At the HSE06 level, RbScGeTe3 (P21/m) shows a computed E_g^dir of 1.26 eV, a computed band gap including spin-orbit coupling of 1.06 eV and a computed minimum direct band gap with spin-orbit coupling of 1.07 eV.

According to HSE06, Cs₅I₄Cl (Immm) has a computed E_g^dir of 4.97 eV, a computed band gap including spin-orbit coupling of 4.65 eV and a computed minimum direct band gap with spin-orbit coupling of 4.65 eV.

At the HSE06 level, BiCdO3 (R3) shows a computed E_g^dir of 2.37 eV.

According to HSE06, Be(IO₃)₂ (C2/c) has a computed E_g^dir of 4.95 eV, a computed band gap including spin-orbit coupling of 4.91 eV and a computed minimum direct band gap with spin-orbit coupling of 4.91 eV.